Q: What does DFT-r2SCAN give for rhombohedral In3Ga2P2Sb3 (No. 160) (remark: doubtful: differences from other cells or methods may come from unequal k-meshes, smearings or other settings)?
A: The wavenumber of the lowest-lying optical phonon at the Brillouin zone centre (negative if imaginary) is 27.76 cm⁻¹.

Q: What does DFT-PBEsol give for tetragonal ScAu4 (No. 87) (+2.4% axial strain along [110] at fixed cross-section)?
A: The wavenumber of the lowest-lying optical phonon at the Brillouin zone centre (negative if imaginary) is 72.30 cm⁻¹.

Q: What does HSE06+D3(BJ) give for monoclinic nitrogen (No. 15) (at 2 GPa)?
A: The wavenumber of the lowest-lying optical phonon at the Brillouin zone centre (negative if imaginary) is 77.09 cm⁻¹.

Task: estimate the DFT-PBEsol result for U3Si (I4/mmm).
Answer: wavenumber of the lowest-lying optical phonon at the Brillouin zone centre (negative if imaginary) 28.94 cm⁻¹

Task: estimate the DFT-PBEsol result for rhombohedral Li3SbS3Te (No. 160).
Answer: wavenumber of the lowest-lying optical phonon at the Brillouin zone centre (negative if imaginary) 55.62 cm⁻¹, ε∞ (isotropic average) 3.715, mean long-wavelength refractive index 1.927 and signed birefringence (nε − nω) 0.139

Q: What does DFT-HSE06 give for tetragonal EuCuSF (No. 129)?
A: The wavenumber of the lowest-lying optical phonon at the Brillouin zone centre (negative if imaginary) is 66.32 cm⁻¹.

Q: What does PET-OMAD-S (machine-learned potential) give for trigonal MgPbSe2 (No. 164)?
A: The wavenumber of the lowest-lying optical phonon at the Brillouin zone centre (negative if imaginary) is 62.85 cm⁻¹.

Task: estimate the HSE06+D3(BJ) result for triclinic ZnCdAl2I8 (No. 1).
Answer: wavenumber of the lowest-lying optical phonon at the Brillouin zone centre (negative if imaginary) 28.83 cm⁻¹

Q: What does MACE-MPA-0 (machine-learned potential) give for rhombohedral InAlPSb (No. 160) (+2.4% axial strain along [1-100] at fixed cross-section)?
A: The wavenumber of the lowest-lying optical phonon at the Brillouin zone centre (negative if imaginary) is 32.81 cm⁻¹.

Task: estimate the DFT-PBEsol result for hexagonal barium aluminate (No. 182) (uniaxial strain ε = +1.5% along [0001]).
Answer: wavenumber of the lowest-lying optical phonon at the Brillouin zone centre (negative if imaginary) 47.08 cm⁻¹

Q: What does r²SCAN+D3(BJ) give for vulcanite CuTe (Pmmn)?
A: The wavenumber of the lowest-lying optical phonon at the Brillouin zone centre (negative if imaginary) is 72.55 cm⁻¹.

Task: estimate the PET-OMat-S (machine-learned potential) result for Fe4Pt5Ni (P4/mmm).
Answer: wavenumber of the lowest-lying optical phonon at the Brillouin zone centre (negative if imaginary) 43.56 cm⁻¹

Task: estimate the DFT-PBEsol result for orthorhombic Mg3Zn2O5 (No. 71) (at 6 GPa).
Answer: wavenumber of the lowest-lying optical phonon at the Brillouin zone centre (negative if imaginary) 135.3 cm⁻¹, mean phonon thermal conductivity κph at a temperature of 300 K 16.31 W/m-K and mean phonon thermal conductivity κph at 300 K, excluding phonon-isotope scattering 16.69 W/m-K

Task: estimate the DFT-PBEsol result for Sn2BAs (Cmcm).
Answer: wavenumber of the lowest-lying optical phonon at the Brillouin zone centre (negative if imaginary) 24.83 cm⁻¹

Q: What does DFT-PBEsol give for tetragonal CsRbLi2Te2 (No. 99)?
A: The wavenumber of the lowest-lying optical phonon at the Brillouin zone centre (negative if imaginary) is 52.94 cm⁻¹, the ε∞ (isotropic average) is 4.734, the mean long-wavelength refractive index is 2.176 and the signed birefringence (nε − nω) is -0.103.

Task: estimate the DFT-r2SCAN result for tetragonal molybdenum phosphide (No. 109).
Answer: wavenumber of the lowest-lying optical phonon at the Brillouin zone centre (negative if imaginary) 148.3 cm⁻¹, basal-plane ρe-ph at 300 K 30.93 μΩ·cm, phonon-limited resistivity along the c axis at 300 K 24.43 μΩ·cm, electron-phonon coupling parameter 0.570 and 300 K electron mean free path 4.460 nm

Task: estimate the PET-OMat-S (machine-learned potential) result for W4Cr3ReSn4 (Amm2).
Answer: wavenumber of the lowest-lying optical phonon at the Brillouin zone centre (negative if imaginary) 54.13 cm⁻¹

Task: estimate the PET-OMat-S (machine-learned potential) result for Ni2CuSn (I-4m2).
Answer: wavenumber of the lowest-lying optical phonon at the Brillouin zone centre (negative if imaginary) 115.2 cm⁻¹

Task: estimate the DFT-HSE06 result for cubic ZrIrCuIn (No. 216).
Answer: wavenumber of the lowest-lying optical phonon at the Brillouin zone centre (negative if imaginary) 84.26 cm⁻¹

Q: What does optB88-vdW give for IrOI2 (Immm)?
A: The wavenumber of the lowest-lying optical phonon at the Brillouin zone centre (negative if imaginary) is 45.06 cm⁻¹.

Q: What does GFN1-xTB (tight binding) give for tetragonal platinum(II) sulfide (No. 131) (uniaxial strain ε = -0.5% along [100])?
A: The wavenumber of the lowest-lying optical phonon at the Brillouin zone centre (negative if imaginary) is 75.90 cm⁻¹.

Q: What does DFT-r2SCAN give for trigonal NbSi5C4Ge2 (No. 156)?
A: The wavenumber of the lowest-lying optical phonon at the Brillouin zone centre (negative if imaginary) is 27.85 cm⁻¹.

Task: estimate the rVV10 result for trigonal GaSnSe3 (No. 162).
Answer: wavenumber of the lowest-lying optical phonon at the Brillouin zone centre (negative if imaginary) 28.33 cm⁻¹

Q: What does DFT-r2SCAN give for rhombohedral Cd3HgTe4 (No. 160) (+2.25% axial strain along [1-100] at fixed cross-section)?
A: The wavenumber of the lowest-lying optical phonon at the Brillouin zone centre (negative if imaginary) is 20.19 cm⁻¹.

Q: What does PET-MAD-S 1.6 (machine-learned potential) give for PdSn (P63/mmc) (on the lattice of AuSn)?
A: The wavenumber of the lowest-lying optical phonon at the Brillouin zone centre (negative if imaginary) is 68.05 cm⁻¹.

Task: estimate the DFT-PBEsol result for monoclinic TaNbV3 (No. 8) (at 9 GPa).
Answer: wavenumber of the lowest-lying optical phonon at the Brillouin zone centre (negative if imaginary) 141.7 cm⁻¹

Task: estimate the PET-OMat-S (machine-learned potential) result for CaAg2GeS4 (I222).
Answer: wavenumber of the lowest-lying optical phonon at the Brillouin zone centre (negative if imaginary) 29.77 cm⁻¹

Q: What does DFT-PBEsol give for hexagonal WMoRu6 (No. 187)?
A: The wavenumber of the lowest-lying optical phonon at the Brillouin zone centre (negative if imaginary) is 112.0 cm⁻¹, the basal-plane ρe-ph at 300 K is 28.78 μΩ·cm, the phonon-limited resistivity along the c axis at 300 K is 14.07 μΩ·cm, the electron-phonon coupling parameter is 0.683 and the 300 K electron mean free path is 3.918 nm.

Q: What does DFT-PBEsol give for orthorhombic BaMgSe2 (No. 63)?
A: The wavenumber of the lowest-lying optical phonon at the Brillouin zone centre (negative if imaginary) is -39.79 cm⁻¹, the ε∞ (isotropic average) is 5.609 and the mean long-wavelength refractive index is 2.368.

Task: estimate the r²SCAN+D3(BJ) result for 3R-TaSe2 (R3m).
Answer: wavenumber of the lowest-lying optical phonon at the Brillouin zone centre (negative if imaginary) 140.4 cm⁻¹

Task: estimate the DFT-PBEsol result for CdHg2Cu2Te5 (R3m).
Answer: wavenumber of the lowest-lying optical phonon at the Brillouin zone centre (negative if imaginary) 15.90 cm⁻¹

Task: estimate the DFT-PBEsol result for YCd2AsO6 (R3) (on the lattice of YCd2SbO6).
Answer: wavenumber of the lowest-lying optical phonon at the Brillouin zone centre (negative if imaginary) 72.82 cm⁻¹, ε∞ (isotropic average) 5.003 and mean long-wavelength refractive index 2.237